| compound | symmetry | theory | remark | result |
|---|---|---|---|---|
| Al₄PAs₃ | Pc | DFT-PBE | - | cell volume V 366.1 Å³; number of formula units Z 2 |
| Cu₂MnHfS₄ | Pna2₁ | r²SCAN+rVV10 | - | cell volume V (Z = 4) 569.0 Å³ |
| TaGeSi | C2/c | PET-OMat-S (machine-learned potential) | - | cell volume V (Z = 4) 187.4 Å³; volume per atom 15.61 Å³ |
| ordered Al₃Te₃.₅Se₀.₅ | Pm | rev-vdW-DF2 | - | cell volume V 371.1 Å³; number of atoms in the cell 14; volume per atom 26.51 Å³ |
| Ag₃Al₂GaS₆ | P31m | DFT-PBEsol | - | cell volume V (12 atoms) 216.5 Å³ |
| Ca₂Co₂GeN | Immm | DFT (r2SCAN) | - | cell volume V 203.5 Å³; number of atoms in the cell 12 |
| Sr₂MnO₃ | Immm | GAM | - | cell volume V (Z = 2) 188.5 Å³ |
| EuSbO₄ | P2/c | DFT (r2SCAN) | - | cell volume V (Z = 2) 158.0 Å³; volume per atom 13.17 Å³ |
| MgAg | R3̄m | EAM (force field) | doubtful: it relaxed to a cell whose proportions differ from the given one's by over 8% | cell volume V (hexagonal axes) 116.8 Å³; number of formula units Z 3; volume per atom 19.46 Å³ |
| Cs₂TeF₄Cl₂ | I4/mmm | r²SCAN+D4 | - | cell volume V 548.6 Å³; number of formula units Z 2 |
| Ba₅IrGa₅ | P6̄m2 | DFT (r2SCAN) | - | cell volume V (Z = 1) 318.3 Å³; volume per atom 28.94 Å³ |
| uranium tetraboride | P4/mbm | hybrid DFT (HSE06) | - | cell volume V 201.8 Å³; number of atoms in the cell 20 |
| KSnF3 | Pm-3m | DFT (r2SCAN) | - | cell volume V (5 atoms) 101.2 Å³ |
| Pb₃STe₂ | I4/mmm | DFT-PBE | - | cell volume V 398.2 Å³; number of atoms in the cell 12 |
| EuNi₄Ge₂ | P4₂/mnm | PBE+U | - | cell volume V (14 atoms) 207.1 Å³; volume per atom 14.79 Å³ |
| ordered Mg₀.₅Cd₀.₂₅Zn₀.₂₅Se | R3m | DFT (r2SCAN) | - | cell volume V (hexagonal axes) 624.1 Å³; number of atoms in the cell 24; volume per atom 26.00 Å³ |
| C15 YIr₂ | - | RPBE | - | cell volume V (Z = 8) 442.8 Å³; volume per atom 18.45 Å³ |
| RbRa₂Br₅ | I4/mcm | r²SCAN+rVV10 | - | cell volume V (Z = 4) 1177 Å³ |
| double perovskite Ba2ScNbO6 | Fm-3m | DFT (r2SCAN) | - | cell volume V (40 atoms) 560.4 Å³ |
| Sr₃Al₂Si₂ | Immm | DFT-PBE | - | cell volume V (Z = 2) 391.7 Å³ |
| CdSn₄O₅ | I4̄m2 | DFT-PBEsol | - | cell volume V (Z = 2) 367.6 Å³ |
| Hg₂ZnSeTe₂ | Cm | DFT (LDA) | - | cell volume V (12 atoms) 355.0 Å³ |
| BaLaFe2O6 | P4/mmm | r²SCAN+U | - | cell volume V (10 atoms) 122.0 Å³ |
| Zr₂NbAl | P4₂/mmc | DFT (r2SCAN) | - | cell volume V 158.9 Å³; number of atoms in the cell 8 |